Calculated properties

YCuAu (P-6m2) was studied in DFT (r2SCAN), where its bulk elastic modulus equals 97 GPa.
Within r2SCAN+rVV10, ordered Sr0.75Ca0.25S (P4/mmm) is found to have a bulk elastic modulus of 56 GPa.
Within DFT (PBEsol), Sr2LiAl7 (P-4m2) is found to have a bulk elastic modulus of 52 GPa.
antiferroelectric orthorhombic PbHfO3 was studied in BEEF-vdW, where its bulk elastic modulus equals 122 GPa. Experiment gives it a bulk modulus of 142 GPa (orthorhombic perovskite).
TbZn12 (I4/mmm) was studied in DFT (r2SCAN), where its bulk elastic modulus equals 96 GPa.
rhombohedral La2NiMnO6 (R-3) was studied in r2SCAN+U, where its bulk elastic modulus equals 178 GPa.
Hg3S2Te (I-4m2) was studied in Stillinger-Weber (force field), where its bulk elastic modulus equals 56 GPa.
Within PET-OMat-S (machine-learned potential), La3RuGa2Zn3 (P-62m) is found to have a bulk elastic modulus of 53 GPa.
Within DFT (r2SCAN), Sr4Pt2Au (R-3m) is found to have a bulk elastic modulus of 42 GPa.
Within r2SCAN+rVV10, Zr2NiAs (P21/m) is found to have a bulk elastic modulus of 155 GPa.
Within SevenNet-l3i5 (machine-learned potential), NbNi6Al (P-6m2) is found to have a bulk elastic modulus of 220 GPa.
Within DFT (r2SCAN), ZrIrGe (P-62m) is found to have a bulk elastic modulus of 208 GPa.
Within DFT (r2SCAN), Ti5TaFe4 (P4/mmm) is found to have a bulk elastic modulus of 192 GPa.
Within r2SCAN+rVV10, Eu4OBr6 (P63mc) is found to have a bulk elastic modulus of 38 GPa.
TiRhIn5 (P4/mmm) was studied in DFT (r2SCAN), where its bulk elastic modulus equals 88 GPa.
Ca2InSnN (P4/mmm) was studied in DFT (r2SCAN), where its bulk elastic modulus equals 65 GPa.
Within MACE-MPA-0 (machine-learned potential), Ca4Mg2CoRh3 (C2) is found to have a bulk elastic modulus of 53 GPa.
MgIn2SnP4 (I-42m) was studied in r2SCAN+rVV10, where its bulk elastic modulus equals 67 GPa.
Within DFT (r2SCAN), K3Ir6Ge5Si (Imm2) is found to have a bulk elastic modulus of 60 GPa.
Within r2SCAN+U, BaCr2(P2O7)2 (P-1) is found to have a bulk elastic modulus of 63 GPa.
Within hybrid DFT (HSE06), MnTlAl2 (I4/mmm) (remark: not the ground state) is found to have a bulk elastic modulus of 57 GPa.
GdSc3Cu16Ga4 (P-43m) was studied in PET-OMat-S (machine-learned potential), where its bulk elastic modulus equals 109 GPa.
Within DFT (PBEsol), Be2Si2Bi3Sb (C2) is found to have a bulk elastic modulus of 54 GPa.
Within DFT (r2SCAN), Sc4ZrN5 (I4/mmm) is found to have a bulk elastic modulus of 225 GPa.
Within DFT (PBEsol), In2AlSb3 (Cm) is found to have a bulk elastic modulus of 58 GPa.
SrAg5 (P6/mmm) was studied in DFT (r2SCAN), where its bulk elastic modulus equals 70 GPa.
Within DFT (r2SCAN), HfVMo (Imma) is found to have a bulk elastic modulus of 184 GPa.
Ba3Hf2ZrO9 (P-3m1) was studied in DFT (r2SCAN), where its bulk elastic modulus equals 169 GPa.
La3InO (P4/mmm) was studied in DFT (PBEsol), where its bulk elastic modulus equals 64 GPa.
BiMnIn2S6 (P21/m) was studied in r2SCAN+rVV10, where its bulk elastic modulus equals 36 GPa.
Within MACE-MPA-0 (machine-learned potential), HfMo3C2N2 (P3m1) is found to have a bulk elastic modulus of 294 GPa.
Within DFT (r2SCAN), CaCoNiAs2 (I-4m2) is found to have a bulk elastic modulus of 87 GPa.